Calculated properties

[r2SCAN+rVV10] HfS3 (Cmcm), (170)-oriented surface, S termination above S, Hf, S, S, S, S, Hf, S and Hf: outer atoms move out from slab middle (S) = -0.29 Å
[r2SCAN+rVV10] C4H8Cl2NpO3 (C2/c), (001)-oriented surface, HCl termination above H: outer atoms move out from slab middle (H) = 0.28 Å, outer atoms move out from slab middle (Cl) = 0.36 Å
[r²SCAN] TiGeO4 (Cmmm), (010)-oriented surface, O termination above TiGeO2: outer atoms move out from slab middle (O) = 0.08 Å
[r²SCAN] Co3Ga4 (R-3m), (0001) surface, ending in Ga over Co: outer atoms move out from slab middle (Ga) = -0.04 Å
[r²SCAN] LaRh3B (Pm-3m), (111)-oriented surface, half a layer of B termination above LaRh3: outer atoms move out from slab middle (B) = -0.26 Å
[r²SCAN] Na3LiP2O7 (C2221), (010)-oriented surface, Li termination above half a layer of Na and 2 O: outer atoms move out from slab middle (Li) = -0.37 Å
[r²SCAN] Ce2CrN3 (Immm), (101)-oriented surface, Ce termination above N: outer atoms move out from slab middle (Ce) = -0.14 Å
[r²SCAN] Cu2ZnSiTe2Se2 (C2), (100)-oriented surface, half a layer of Cu termination above Te: outer atoms move out from slab middle (Cu) = -1.15 Å
[r²SCAN] CaNi2As2 (I4/mmm), (001)-oriented surface, half a layer of Ca termination above As: outer atoms move out from slab middle (Ca) = -0.34 Å
[r²SCAN] BaCu(SeO3)2 (C2/c), (100)-oriented surface, O termination above Se: outer atoms move out from slab middle (O) = -0.24 Å
[r2SCAN+rVV10] rock-salt SnSb (Fm-3m), (110) surface, ending in half a plane of SnSb over SnSb: outer atoms move out from slab middle (Sn) = -0.31 Å, outer atoms move out from slab middle (Sb) = 0.07 Å
[r²SCAN] Ba6Fe8S15 (I4/m), (100)-oriented surface, half a layer of Ba termination above 2 S: outer atoms move out from slab middle (Ba) = -0.25 Å
[r²SCAN] α-Cu2P2O7, (10-1)-oriented surface, O termination above O (out of CuO), O (out of PO), P (out of PO), Cu (out of CuO) and O: outer atoms move out from slab middle (O) = -0.23 Å
[r²SCAN] Cu3SnF8 (C222), (101) surface, ending in F (out of CuF2) over CuF (out of CuF2) and CuSnF4: outer atoms move out from slab middle (F) = 0.00 Å
[r²SCAN] β-Ta (P42/mnm), (100)-oriented surface, Ta termination above 2 Ta: outer atoms move out from slab middle (Ta) = -0.14 Å
[r²SCAN] scheelite-type LiBiF4, (001)-oriented surface, 2 F termination above LiBi: outer atoms move out from slab middle (F) = -0.09 Å
[r²SCAN] TlYbS2 (R-3m), (0001)-oriented surface, half a layer of Tl termination above S: outer atoms move out from slab middle (Tl) = -0.38 Å
[r2SCAN+U] spinel Ni2GeO4, (311)-oriented surface, half a layer of Ni termination above 4 O: outer atoms move out from slab middle (Ni) = -0.34 Å
[r²SCAN] Ba6PdCu (P-31c), (10-10)-oriented surface, Ba4Cu termination above Ba4Pd2: outer atoms move out from slab middle (Ba) = -0.01 Å, outer atoms move out from slab middle (Cu) = -0.14 Å
[r²SCAN] Mg3Ag4 (I4/mmm), (101) surface, ending in Ag over Ag and Mg: outer atoms move out from slab middle (Ag) = -0.19 Å
[r2SCAN+rVV10] NbOI2 (C2), (401)-oriented surface, I termination above I, NbO, I and NbO: outer atoms move out from slab middle (I) = -0.51 Å
[r2SCAN+rVV10] Ba4HfAs4 (P42/nmc), (210)-oriented surface, Ba (out of BaAs) termination above As (out of BaAs), Ba (out of BaAs), As (out of BaAs), Ba (out of BaAs), Hf, As (out of BaAs) and BaAs: outer atoms move out from slab middle (Ba) = -0.10 Å
[r²SCAN] TiMoN2 (Pmmn), (011)-oriented surface, Ti termination above 2 N: outer atoms move out from slab middle (Ti) = -0.20 Å
[r²SCAN] Gd5Ru2O12 (C2/m), (11-2)-oriented surface, O termination above RuO4: outer atoms move out from slab middle (O) = -0.04 Å